HSE06 + SOC gives negative charge carriers (e⁻) in monoclinic YHfF7 (space group P21, #4) a Seebeck coefficient S at T = 900 K and doping concentration 1e+18 cm⁻³ of -755 uV/K, a Seebeck coefficient S at T = 900 K and doping concentration 1e+19 cm⁻³ of -557 uV/K, a Seebeck coefficient S at T = 900 K and doping concentration 1e+20 cm⁻³ of -359 uV/K and a Seebeck coefficient S at T = 900 K and doping concentration 1e+21 cm⁻³ of -166 uV/K.

HSE06 + SOC predicts that negative charge carriers (e⁻) in trigonal YAg2ScO4 (space group P-3m1, #164) has a Seebeck coefficient S at T = 900 K and doping concentration 1e+18 cm⁻³ of -594 uV/K, a Seebeck coefficient S at T = 900 K and doping concentration 1e+19 cm⁻³ of -397 uV/K and a Seebeck coefficient S at T = 900 K and doping concentration 1e+20 cm⁻³ of -208 uV/K.

r²SCAN + SOC predicts that negative charge carriers (e⁻) in rhombohedral Y3Mg2Sb3O14 (space group R-3m, #166) has a Seebeck coefficient S at T = 900 K and doping concentration 1e+18 cm⁻³ of -526 uV/K, a Seebeck coefficient S at T = 900 K and doping concentration 1e+19 cm⁻³ of -330 uV/K and a Seebeck coefficient S at T = 900 K and doping concentration 1e+20 cm⁻³ of -150 uV/K.

r²SCAN + SOC gives hole carriers in perovskite sodium magnesium hydride a Seebeck coefficient S at T = 900 K and doping concentration 1e+18 cm⁻³ of 740 uV/K, a Seebeck coefficient S at T = 900 K and doping concentration 1e+19 cm⁻³ of 542 uV/K, a Seebeck coefficient S at T = 900 K and doping concentration 1e+20 cm⁻³ of 349 uV/K and a Seebeck coefficient S at T = 900 K and doping concentration 1e+21 cm⁻³ of 182 uV/K.

r²SCAN + SOC predicts that electrons in NiP2Se6 (space group C2) (remark: The undoped crystal's own electrons and holes change the coefficient by 10 μV/K or more up to 10¹⁹ per cm³ at 300 K, up to 10²⁰ at 600 K and up to 10²¹ at 900 K, and the second set's often at heavier doping and lower temperature too. Those values hang on the gap, and on giving electrons and holes the same relaxation time. r2SCAN usually makes a gap too narrow. HSE06 gives these bands a gap of 0.56 eV) has a Seebeck coefficient S at T = 900 K and doping concentration 1e+18 cm⁻³ of -32 uV/K, a Seebeck coefficient S at T = 900 K and doping concentration 1e+19 cm⁻³ of -39 uV/K, a Seebeck coefficient S at T = 900 K and doping concentration 1e+20 cm⁻³ of -108 uV/K and a Seebeck coefficient S at T = 900 K and doping concentration 1e+21 cm⁻³ of -154 uV/K.

HSE06 + SOC gives electrons in Y2ScAlO6 (space group P21/c) a Seebeck coefficient S at T = 900 K and doping concentration 1e+18 cm⁻³ of -690 uV/K, a Seebeck coefficient S at T = 900 K and doping concentration 1e+19 cm⁻³ of -492 uV/K, a Seebeck coefficient S at T = 900 K and doping concentration 1e+20 cm⁻³ of -298 uV/K and a Seebeck coefficient S at T = 900 K and doping concentration 1e+21 cm⁻³ of -128 uV/K.

HSE06 + SOC gives hole carriers in monoclinic HfSn2F8 (space group C2/m, #12) a Seebeck coefficient S at T = 900 K and doping concentration 1e+18 cm⁻³ of 748 uV/K, a Seebeck coefficient S at T = 900 K and doping concentration 1e+19 cm⁻³ of 550 uV/K, a Seebeck coefficient S at T = 900 K and doping concentration 1e+20 cm⁻³ of 354 uV/K and a Seebeck coefficient S at T = 900 K and doping concentration 1e+21 cm⁻³ of 169 uV/K.

r²SCAN + SOC predicts that hole carriers in trigonal HfSeS (space group P3m1, #156) (remark: The undoped crystal's own electrons and holes change the coefficient by 10 μV/K or more up to 10¹⁸ per cm³ at 900 K, and the second set's often at heavier doping and lower temperature too. Those values hang on the gap, and on giving electrons and holes the same relaxation time. r2SCAN usually makes a gap too narrow. HSE06 gives these bands a gap of 1.28 eV) has a Seebeck coefficient S at T = 900 K and doping concentration 1e+18 cm⁻³ of 322 uV/K, a Seebeck coefficient S at T = 900 K and doping concentration 1e+19 cm⁻³ of 434 uV/K, a Seebeck coefficient S at T = 900 K and doping concentration 1e+20 cm⁻³ of 255 uV/K and a Seebeck coefficient S at T = 900 K and doping concentration 1e+21 cm⁻³ of 111 uV/K.

r²SCAN + SOC gives negative charge carriers (e⁻) in rhombohedral LuBiO2 (space group R-3m, #166) (remark: The undoped crystal's own electrons and holes change the coefficient by 10 μV/K or more up to 10²¹ per cm³ at 300 K, up to 10²¹ at 600 K and up to 10²¹ at 900 K, and the second set's often at heavier doping and lower temperature too. Those values, of which some even have their sign reversed, hang on the overlap, and on giving electrons and holes the same relaxation time. r2SCAN can close a real gap. HSE06 gives these bands no gap) a Seebeck coefficient S at T = 900 K and doping concentration 1e+18 cm⁻³ of -2 uV/K, a Seebeck coefficient S at T = 900 K and doping concentration 1e+19 cm⁻³ of -2 uV/K, a Seebeck coefficient S at T = 900 K and doping concentration 1e+20 cm⁻³ of -2 uV/K and a Seebeck coefficient S at T = 900 K and doping concentration 1e+21 cm⁻³ of -1 uV/K.

HSE06 + SOC gives negative charge carriers (e⁻) in monoclinic Sr2Sb2O2Te3 (space group C2/m, #12) a Seebeck coefficient S at T = 900 K and doping concentration 1e+19 cm⁻³ of -386 uV/K and a Seebeck coefficient S at T = 900 K and doping concentration 1e+20 cm⁻³ of -280 uV/K.

r²SCAN + SOC gives hole carriers in tetragonal Ba2ZnF6 (space group I4/mmm, #139) a Seebeck coefficient S at T = 900 K and doping concentration 1e+18 cm⁻³ of 852 uV/K, a Seebeck coefficient S at T = 900 K and doping concentration 1e+19 cm⁻³ of 654 uV/K, a Seebeck coefficient S at T = 900 K and doping concentration 1e+20 cm⁻³ of 455 uV/K and a Seebeck coefficient S at T = 900 K and doping concentration 1e+21 cm⁻³ of 253 uV/K.

r²SCAN + SOC predicts that negative charge carriers (e⁻) in rhombohedral ZnC2S2O6F6 (Zn(OTf)2) (space group R-3, #148) has a Seebeck coefficient S at T = 900 K and doping concentration 1e+18 cm⁻³ of -694 uV/K, a Seebeck coefficient S at T = 900 K and doping concentration 1e+19 cm⁻³ of -496 uV/K, a Seebeck coefficient S at T = 900 K and doping concentration 1e+20 cm⁻³ of -299 uV/K and a Seebeck coefficient S at T = 900 K and doping concentration 1e+21 cm⁻³ of -110 uV/K.

r²SCAN + SOC gives hole carriers in matlockite-type lead fluoride iodide a Seebeck coefficient S at T = 900 K and doping concentration 1e+18 cm⁻³ of 750 uV/K, a Seebeck coefficient S at T = 900 K and doping concentration 1e+19 cm⁻³ of 552 uV/K, a Seebeck coefficient S at T = 900 K and doping concentration 1e+20 cm⁻³ of 359 uV/K and a Seebeck coefficient S at T = 900 K and doping concentration 1e+21 cm⁻³ of 190 uV/K.

HSE06 + SOC gives electrons in SrZn2Sb2 (space group P-3m1) a Seebeck coefficient S at T = 900 K and doping concentration 1e+18 cm⁻³ of -94 uV/K, a Seebeck coefficient S at T = 900 K and doping concentration 1e+19 cm⁻³ of -153 uV/K and a Seebeck coefficient S at T = 900 K and doping concentration 1e+20 cm⁻³ of -136 uV/K.

r²SCAN + SOC gives negative charge carriers (e⁻) in tetragonal Ag3AsSe4 (space group I-42m, #121) (remark: The undoped crystal's own electrons and holes change the coefficient by 10 μV/K or more up to 10¹⁸ per cm³ at 300 K, up to 10¹⁹ at 600 K and up to 10²⁰ at 900 K, and the second set's often at heavier doping and lower temperature too. Those values hang on the gap, and on giving electrons and holes the same relaxation time. r2SCAN usually makes a gap too narrow. HSE06 gives these bands a gap of 0.56 eV) a Seebeck coefficient S at T = 900 K and doping concentration 1e+18 cm⁻³ of -49 uV/K, a Seebeck coefficient S at T = 900 K and doping concentration 1e+19 cm⁻³ of -72 uV/K and a Seebeck coefficient S at T = 900 K and doping concentration 1e+20 cm⁻³ of -148 uV/K.

HSE06 + SOC predicts that hole carriers in hexagonal NaBaBi (space group P-62m, #189) has a Seebeck coefficient S at T = 900 K and doping concentration 1e+18 cm⁻³ of -68 uV/K, a Seebeck coefficient S at T = 900 K and doping concentration 1e+19 cm⁻³ of 357 uV/K, a Seebeck coefficient S at T = 900 K and doping concentration 1e+20 cm⁻³ of 218 uV/K and a Seebeck coefficient S at T = 900 K and doping concentration 1e+21 cm⁻³ of 89 uV/K.

r²SCAN + SOC predicts that negative charge carriers (e⁻) in tetragonal Ca2Ge7O16 (space group P-4b2, #117) has a Seebeck coefficient S at T = 900 K and doping concentration 1e+18 cm⁻³ of -516 uV/K, a Seebeck coefficient S at T = 900 K and doping concentration 1e+19 cm⁻³ of -320 uV/K and a Seebeck coefficient S at T = 900 K and doping concentration 1e+20 cm⁻³ of -143 uV/K.

r²SCAN + SOC gives electrons in C24H20BRb (space group I-42m) a Seebeck coefficient S at T = 900 K and doping concentration 1e+18 cm⁻³ of -751 uV/K, a Seebeck coefficient S at T = 900 K and doping concentration 1e+19 cm⁻³ of -552 uV/K, a Seebeck coefficient S at T = 900 K and doping concentration 1e+20 cm⁻³ of -354 uV/K and a Seebeck coefficient S at T = 900 K and doping concentration 1e+21 cm⁻³ of -156 uV/K.

r²SCAN + SOC predicts that negative charge carriers (e⁻) in perovskite SrBiO3 (remark: The undoped crystal's own electrons and holes change the coefficient by 10 μV/K or more up to 10¹⁸ per cm³ at 600 K and up to 10¹⁹ at 900 K, and the second set's often at heavier doping and lower temperature too. Those values hang on the gap, and on giving electrons and holes the same relaxation time. r2SCAN usually makes a gap too narrow. HSE06 gives these bands a gap of 1.06 eV) has a Seebeck coefficient S at T = 900 K and doping concentration 1e+18 cm⁻³ of -186 uV/K, a Seebeck coefficient S at T = 900 K and doping concentration 1e+19 cm⁻³ of -333 uV/K, a Seebeck coefficient S at T = 900 K and doping concentration 1e+20 cm⁻³ of -216 uV/K and a Seebeck coefficient S at T = 900 K and doping concentration 1e+21 cm⁻³ of -97 uV/K.

HSE06 + SOC gives hole carriers in M'-type yttrium orthotantalate a Seebeck coefficient S at T = 900 K and doping concentration 1e+18 cm⁻³ of 804 uV/K, a Seebeck coefficient S at T = 900 K and doping concentration 1e+19 cm⁻³ of 606 uV/K, a Seebeck coefficient S at T = 900 K and doping concentration 1e+20 cm⁻³ of 409 uV/K and a Seebeck coefficient S at T = 900 K and doping concentration 1e+21 cm⁻³ of 228 uV/K.

r²SCAN + SOC predicts that negative charge carriers (e⁻) in tetragonal Cu2BeSiTe4 (space group I-42m, #121) (remark: The undoped crystal's own electrons and holes change the coefficient by 10 μV/K or more up to 10¹⁸ per cm³ at 300 K, up to 10¹⁹ at 600 K and up to 10²⁰ at 900 K, and the second set's often at heavier doping and lower temperature too. Those values hang on the gap, and on giving electrons and holes the same relaxation time. r2SCAN usually makes a gap too narrow. HSE06 gives these bands a gap of 0.64 eV) has a Seebeck coefficient S at T = 900 K and doping concentration 1e+18 cm⁻³ of -30 uV/K, a Seebeck coefficient S at T = 900 K and doping concentration 1e+19 cm⁻³ of -96 uV/K, a Seebeck coefficient S at T = 900 K and doping concentration 1e+20 cm⁻³ of -195 uV/K and a Seebeck coefficient S at T = 900 K and doping concentration 1e+21 cm⁻³ of -118 uV/K.

HSE06 + SOC predicts that holes in Sr(PF6)F (space group P-1) has a Seebeck coefficient S at T = 900 K and doping concentration 1e+18 cm⁻³ of 780 uV/K, a Seebeck coefficient S at T = 900 K and doping concentration 1e+19 cm⁻³ of 582 uV/K, a Seebeck coefficient S at T = 900 K and doping concentration 1e+20 cm⁻³ of 383 uV/K and a Seebeck coefficient S at T = 900 K and doping concentration 1e+21 cm⁻³ of 186 uV/K.

HSE06 + SOC gives electrons in Ag2InBSe4 (space group I-4) a Seebeck coefficient S at T = 900 K and doping concentration 1e+18 cm⁻³ of -386 uV/K, a Seebeck coefficient S at T = 900 K and doping concentration 1e+19 cm⁻³ of -199 uV/K and a Seebeck coefficient S at T = 900 K and doping concentration 1e+20 cm⁻³ of -69 uV/K.

HSE06 + SOC gives negative charge carriers (e⁻) in orthorhombic IrGeP (space group Pmn21, #31) a Seebeck coefficient S at T = 900 K and doping concentration 1e+18 cm⁻³ of 93 uV/K, a Seebeck coefficient S at T = 900 K and doping concentration 1e+19 cm⁻³ of -219 uV/K, a Seebeck coefficient S at T = 900 K and doping concentration 1e+20 cm⁻³ of -265 uV/K and a Seebeck coefficient S at T = 900 K and doping concentration 1e+21 cm⁻³ of -105 uV/K.

r²SCAN + SOC predicts that holes in YScO3 (space group P63/mmc) has a Seebeck coefficient S at T = 900 K and doping concentration 1e+18 cm⁻³ of 826 uV/K, a Seebeck coefficient S at T = 900 K and doping concentration 1e+19 cm⁻³ of 628 uV/K, a Seebeck coefficient S at T = 900 K and doping concentration 1e+20 cm⁻³ of 430 uV/K and a Seebeck coefficient S at T = 900 K and doping concentration 1e+21 cm⁻³ of 240 uV/K.

HSE06 + SOC gives hole carriers in orthorhombic strontium tin oxide (space group Pnma, #62) a Seebeck coefficient S at T = 900 K and doping concentration 1e+18 cm⁻³ of 822 uV/K, a Seebeck coefficient S at T = 900 K and doping concentration 1e+19 cm⁻³ of 623 uV/K, a Seebeck coefficient S at T = 900 K and doping concentration 1e+20 cm⁻³ of 426 uV/K and a Seebeck coefficient S at T = 900 K and doping concentration 1e+21 cm⁻³ of 232 uV/K.

r²SCAN + SOC gives holes in K2Na(NH2)3 (space group P42/m) (remark: The holes are so heavy that they may hop rather than move in bands, which the calculation assumes) a Seebeck coefficient S at T = 900 K and doping concentration 1e+18 cm⁻³ of 841 uV/K, a Seebeck coefficient S at T = 900 K and doping concentration 1e+19 cm⁻³ of 642 uV/K, a Seebeck coefficient S at T = 900 K and doping concentration 1e+20 cm⁻³ of 444 uV/K and a Seebeck coefficient S at T = 900 K and doping concentration 1e+21 cm⁻³ of 247 uV/K.

HSE06 + SOC predicts that hole carriers in tetragonal Cs3ZnH5 (space group I4/mcm, #140) has a Seebeck coefficient S at T = 900 K and doping concentration 1e+18 cm⁻³ of 609 uV/K, a Seebeck coefficient S at T = 900 K and doping concentration 1e+19 cm⁻³ of 412 uV/K, a Seebeck coefficient S at T = 900 K and doping concentration 1e+20 cm⁻³ of 222 uV/K and a Seebeck coefficient S at T = 900 K and doping concentration 1e+21 cm⁻³ of 76 uV/K.

r²SCAN + SOC gives hole carriers in rhombohedral BaSnF6 (barium hexafluorostannate) (space group R-3, #148) (remark: The holes are so heavy that they may hop rather than move in bands, which the calculation assumes) a Seebeck coefficient S at T = 900 K and doping concentration 1e+18 cm⁻³ of 959 uV/K, a Seebeck coefficient S at T = 900 K and doping concentration 1e+19 cm⁻³ of 761 uV/K, a Seebeck coefficient S at T = 900 K and doping concentration 1e+20 cm⁻³ of 562 uV/K and a Seebeck coefficient S at T = 900 K and doping concentration 1e+21 cm⁻³ of 364 uV/K.

HSE06 + SOC gives negative charge carriers (e⁻) in rhombohedral Pb2O3 (dilead trioxide) (space group R-3, #148) a Seebeck coefficient S at T = 900 K and doping concentration 1e+18 cm⁻³ of -671 uV/K, a Seebeck coefficient S at T = 900 K and doping concentration 1e+19 cm⁻³ of -473 uV/K, a Seebeck coefficient S at T = 900 K and doping concentration 1e+20 cm⁻³ of -278 uV/K and a Seebeck coefficient S at T = 900 K and doping concentration 1e+21 cm⁻³ of -109 uV/K.

HSE06 + SOC gives holes in NaGe3P3 (space group Pmc21) a Seebeck coefficient S at T = 900 K and doping concentration 1e+18 cm⁻³ of 703 uV/K, a Seebeck coefficient S at T = 900 K and doping concentration 1e+19 cm⁻³ of 505 uV/K, a Seebeck coefficient S at T = 900 K and doping concentration 1e+20 cm⁻³ of 307 uV/K and a Seebeck coefficient S at T = 900 K and doping concentration 1e+21 cm⁻³ of 116 uV/K.

HSE06 + SOC gives electrons in Sr3In5 (space group Cmcm) a Seebeck coefficient S at T = 900 K and doping concentration 1e+18 cm⁻³ of 19 uV/K, a Seebeck coefficient S at T = 900 K and doping concentration 1e+19 cm⁻³ of 19 uV/K, a Seebeck coefficient S at T = 900 K and doping concentration 1e+20 cm⁻³ of 20 uV/K and a Seebeck coefficient S at T = 900 K and doping concentration 1e+21 cm⁻³ of 28 uV/K.